Formula & Space group & Case & Theory & Remark & Result \\
\hline
Al$_2$ZnPdLa & Imm2 & - & r2SCAN & - & La 5d contribution to N(E$_F$) in states per eV per La atom 1.06; La 4f contribution to N(E$_F$) in states per eV per La atom 0.088; Pd 4d contribution to N(E$_F$) in states per eV per Pd atom 0.21; Zn 3d contribution to N(E$_F$) in states per eV per Zn atom 0.012; Al 3p contribution to N(E$_F$) in states per eV per Al atom 0.44 \\
La8Co2S & C2/m & - & r2SCAN & - & average Bader charge of La 0.60 e; average Bader charge of Co -1.65 e; average Bader charge of S -1.50 e \\
AmLiCl$_4$ & I4$_1$/a & - & r2SCAN & - & unsigned quadrupole coupling constant (QCC) of Cl 12.0 MHz; highest Cl NQR frequency 6.15 MHz \\
ThNF & R$\bar{3}$m & missing nitrogen atom, in the growth environment that most promotes this defect & r2SCAN with HSE06 band edges & - & formation energy in the +3 charge state with the Fermi level at the valence band maximum -4.23 eV; formation energy in the +2 charge state with the Fermi level at the valence band maximum -3.33 eV; formation energy in the +1 charge state with the Fermi level at the valence band maximum -1.53 eV \\
Co$_2$MnGe (111)/CaIn$_2$P$_2$ (0001) interface & - & - & r2SCAN+rVV10 & this method failed a lab check: work of separation & work of separation (WoS) 4.15 J/m^2 \\
Cu2ZnO4 & I41/a & - & r2SCAN & - & d$_{NN}$(Cu–O) 1.84 Å; d$_{NN}$(Zn–O) 1.98 Å \\
NiFe$_2$B & I$\bar{4}$ & - & r2SCAN & metallic, and in good metals electrons carry most of the heat & B/G 2.27; speed of sound (longitudinal) 6.64 km s⁻¹; sound velocity v$_T$ (shear mode) 3.50 km s⁻¹; average sound velocity 3.91 km s⁻¹; Θ$_D$ 547 K; minimum lattice thermal conductivity 1.7 W/m-K \\
half-Heusler BiRhHf & - & Hf 4f7/2 core level & HSE06 & - & binding energy with respect to the top of the valence band 15.13 eV \\